| Compound | Space group | Functional | Mean Bader effective charge Q_B of Hf [e] | Mean Bader effective charge Q_B of Ti [e] | Mean Bader effective charge Q_B of Nb [e] |
|---|---|---|---|---|---|
| HfTi2Nb | P4/mmm | DFT-r2SCAN | -0.05 | 0.51 | -0.98 |